Simulation summary

AlGaSb2 (#115) was studied in PBEsol, where its volume of the conventional unit cell equals 115.3 Å³ and its number of formula units Z equals 1. Lu2Zn2AsSbO2 (#99) was studied in r²SCAN, where its volume of the conventional unit cell (8 atoms) equals 141.4 Å³. HfTaW2Mo2 (#44) was studied in PBEsol, where its volume of the conventional unit cell (Z = 2) equals 207.3 Å³. Within LDA, PtGe (P63/mmc) is found to have a volume of the conventional unit cell of 66.19 Å³ and a number of formula units Z of 2. Ca3ZrOsO7 (#107) was studied in SevenNet-0 (machine-learned potential), where its volume of the conventional unit cell (Z = 2) equals 334.9 Å³ and its volume per atom equals 13.96 Å³. Mn2W5 (C2/m) was studied in MACE-MPA-0 (machine-learned potential), where its volume of the conventional unit cell (14 atoms) equals 208.0 Å³. BaNb2O3(PO4)2 (R-3m) was studied in r²SCAN, where its volume of the conventional unit cell (hexagonal axes, Z = 3) equals 706.6 Å³. Within r2SCAN+U, Na4CrO5 (#2) is found to have a volume of the conventional unit cell (20 atoms) of 317.4 Å³. Within r²SCAN, VBe2 (#227) is found to have a volume of the conventional unit cell of 230.9 Å³, a number of atoms in the cell of 24 and a volume per atom of 9.620 Å³. Ni (Fm-3m) was studied in PBE, where its volume of the conventional unit cell (4 atoms) equals 43.56 Å³. Li2CrOCl5 (Cm) was studied in HSE06, where its volume of the conventional unit cell equals 410.7 Å³ and its number of atoms in the cell equals 18. LiGaSi2N4 (#82) was studied in r2SCAN+rVV10, where its volume of the conventional unit cell equals 156.5 Å³ and its number of atoms in the cell equals 16. Within optB88-vdW, NbWS4 (#187) is found to have a volume of the conventional unit cell (Z = 1) of 115.0 Å³ and a volume per atom of 19.16 Å³. HgTe (F-43m) was studied in Stillinger-Weber (force field), where its volume of the conventional unit cell (8 atoms) equals 269.6 Å³. Within r²SCAN, TlCuZrS3 (Cmcm) is found to have a volume of the conventional unit cell of 520.3 Å³ and a number of formula units Z of 4. Ar (#223) was studied in LDA, where its volume of the conventional unit cell equals 254.9 Å³, its number of atoms in the cell equals 8 and its volume per atom equals 31.87 Å³.